Computed values

Y-Ag-Al compound Y₂Ag₅Al₅ (Pmmm, orthorhombic)
functional: r2SCAN meta-GGA
total magnetic moment: 0.00 μB/formula unit

La-Cu compound La₅Cu₂ (C2/c, monoclinic)
functional: r2SCAN meta-GGA
total magnetic moment: 0.00 μB/formula unit

monoclinic Sr₂MnMoO₆
functional: r2SCAN meta-GGA
total magnetic moment: 0.00 μB/formula unit

sodium titanium oxide (Na₂TiO₃) (C2/m, monoclinic)
functional: r2SCAN+U
total magnetic moment: 0.00 μB/formula unit

Mn-Pt-Cu compound Mn₆Pt₅Cu (Pmmm, orthorhombic)
functional: DFT (PBE)
remark: another spin order may be lower
total magnetic moment: 25.49 μB/formula unit

cesium vanadium iodide (CsVI₃) (P6₃/mmc, hexagonal)
functional: r2SCAN+rVV10
total magnetic moment: 0.00 μB/formula unit

Co-Pt-Ni compound CoPt₄Ni (P4/mmm, tetragonal)
functional: DFT (PBEsol)
total magnetic moment: 4.08 μB/formula unit

thorium sulfide (Th₂S₃) (Pnma, orthorhombic)
functional: r2SCAN+rVV10
total magnetic moment: 0.3 μB/formula unit

rubidium tin antimonide (RbSnSb) (P6₃mc, hexagonal)
functional: r2SCAN+rVV10
total magnetic moment: 0.00 μB/formula unit

Fe-Pd-Cu compound FePd₁₂Cu₃ (P4/mmm, tetragonal)
functional: r2SCAN meta-GGA
total magnetic moment: 5.58 μB/formula unit

ScNbSi (Pnma)
functional: r2SCAN meta-GGA
remark: the magnetic order is undecided
total magnetic moment: 0.58 μB/formula unit

AgSc₂O₂(PO₄) (P1̄, triclinic)
functional: r2SCAN+rVV10
total magnetic moment: 0.00 μB/formula unit

CdGeTeO₆ (P312, trigonal)
functional: HSE06 hybrid DFT
total magnetic moment: 0.00 μB/formula unit

Co-Au-Cu-In compound CoAuCuIn (F4̄3m, cubic)
functional: r2SCAN meta-GGA
remark: another spin order may be lower
total magnetic moment: 1.67 μB/formula unit

CrSeCl (P3m1, trigonal)
functional: r2SCAN meta-GGA
remark: the magnetic order is undecided
total magnetic moment: 3.0 μB/formula unit

SrBe4O5 (C2)
functional: r2SCANh
total magnetic moment: 0.00 μB/formula unit

MnB₈C₆ (Imma, orthorhombic)
functional: DFT (PBE)
remark: another spin order may be lower
total magnetic moment: 3.95 μB/formula unit

TiNb3 (Cmcm)
functional: r2SCAN meta-GGA
total magnetic moment: 0.00 μB/formula unit

plutonium fluoride (PuF₃) (P6₃/mmc, hexagonal)
functional: r2SCAN+U
total magnetic moment: 5.0 μB/formula unit

SiAs₂Te₄ (R3̄m, rhombohedral)
functional: r2SCAN meta-GGA
total magnetic moment: 0.00 μB/formula unit

PdRhS2I2 (C2/m)
functional: r2SCAN+rVV10
total magnetic moment: 0.00 μB/formula unit

AgMg2GaSe4 (Pmn21)
functional: HSE06 hybrid DFT
total magnetic moment: 0.00 μB/formula unit

Co₆Ga₂Se₇S₂ (Cm, monoclinic)
functional: r2SCAN meta-GGA
total magnetic moment: 0.00 μB/formula unit

lithium iron oxide (Li₄Fe₃O₇) (C2, monoclinic)
functional: r2SCAN+U
total magnetic moment: 0.00 μB/formula unit